1. Cu2MgSiS4 [Pmn21], Al on Mg's site: HSE06 charge-state transition level (+/0) referenced to the VBM 2.38 eV, charge-state transition level (+/0) under the CBM 0.68 eV, charge-state transition level (0/-) referenced to the VBM 2.62 eV, charge-state transition level (0/-) under the CBM 0.44 eV, charge-state transition level (-/3-) referenced to the VBM 3.04 eV, charge-state transition level (-/3-) under the CBM 0.03 eV
2. C10H14N8O4S2 [P21/c, monoclinic], vacant H site, 4e (0.43, 0.11, 0.42): HSE06 charge-state transition level (+/0) referenced to the VBM 0.51 eV, charge-state transition level (+/0) under the CBM 4.48 eV, charge-state transition level (0/-) referenced to the VBM 2.72 eV, charge-state transition level (0/-) under the CBM 2.27 eV
3. monoclinic aluminum orthoniobate, Al interstitial: r2SCAN with HSE06 band edges charge-state transition level (3+/2+) referenced to the VBM 3.52 eV, charge-state transition level (3+/2+) under the CBM 1.60 eV, charge-state transition level (2+/+) referenced to the VBM 3.65 eV, charge-state transition level (2+/+) under the CBM 1.46 eV, charge-state transition level (+/0) referenced to the VBM 4.17 eV, charge-state transition level (+/0) under the CBM 0.94 eV
4. Hf2ON2 [P1, triclinic], vacant N site, 1a (0.98, 0.2, 0.92): HSE06 (remark: further charges may be stable) charge-state transition level (3+/2+) referenced to the VBM 1.31 eV, charge-state transition level (3+/2+) under the CBM 1.86 eV, charge-state transition level (2+/+) referenced to the VBM 1.88 eV, charge-state transition level (2+/+) under the CBM 1.28 eV
5. trigonal potassium germanium fluoride, Tb substitutional on K: HSE06 (remark: further charges may be stable; 4f levels left out) charge-state transition level (2+/0) referenced to the VBM 5.69 eV, charge-state transition level (2+/0) under the CBM 3.06 eV
6. Hf3ZrO8 [P-1, triclinic], Hf interstitial: HSE06 charge-state transition level (4+/3+) referenced to the VBM 3.33 eV, charge-state transition level (4+/3+) under the CBM 2.18 eV, charge-state transition level (3+/2+) referenced to the VBM 3.93 eV, charge-state transition level (3+/2+) under the CBM 1.58 eV, charge-state transition level (2+/+) referenced to the VBM 4.26 eV, charge-state transition level (2+/+) under the CBM 1.26 eV
7. wurtzite AlN [P63mc], Si on Al's site next to Si on Al's site: HSE06 charge-state transition level (2+/0) referenced to the VBM 4.82 eV, charge-state transition level (2+/0) under the CBM 0.78 eV
8. 4H-carborundum, defect pair of a Cl substitutional on C and a F interstitial: r²SCAN (remark: at or just beyond a band edge in HSE06) charge-state transition level (-/2-) referenced to the VBM 2.79 eV